Simulation summary

Calculations on TlSrTiBr6 [Cc] with r2SCAN+U+rVV10 yield a hole eff. mass (in-plane) of 13 m_0, a m_dh* of 8.6 m_0, a 300 K effective density of valence-band states N_V of 6.3e+20 cm^-3, a valence-band separation E_v1 − E_v2 within the VBM spin channel of 0.00 eV and a splitting between the highest spin-up and highest spin-down valence states of 0.75 eV.
With r2SCAN+rVV10, we obtain for C34H28CoN4O10 [P-1] a hole eff. mass (in-plane) of 13 m_0, a m_dh* of 8.6 m_0, a 300 K effective density of valence-band states N_V of 6.3e+20 cm^-3, a valence-band separation E_v1 − E_v2 within the VBM spin channel of 0.05 eV and a splitting between the highest spin-up and highest spin-down valence states of 0.25 eV.